Simulation summary

Compound	Symmetry	Case	Theory	Remark	Result
Sr2Mg2SiGe	P4mm	-2.25% uniaxial strain along [110]	PET-OMAD-S (machine-learned potential)	without LO-TO splitting	highest zone-center phonon frequency 291 cm-1
barium magnesium fluoride (Ba4Mg6F19)	I23	-	r²SCAN	has imaginary modes	most imaginary phonon frequency -107 cm-1
intermetallic Ca8Mg2Sn	Immm	-	r²SCAN	-	field gradient Vzz (Mg) -0.19 ×10²¹ V/m²; field gradient's asymmetry (Mg) 0.80; quadrupole coupling size (Mg) 0.912 MHz; highest NQR line (Mg) 0.249 MHz; field gradient Vzz (Sn) -11.9 ×10²¹ V/m²; field gradient's asymmetry (Sn) 0.86
technetium beryllium tin arsenide (TcBe16Sn15As32)	P-4	(1 0 1) surface	r²SCAN	-	surface energy 0.85 J/m2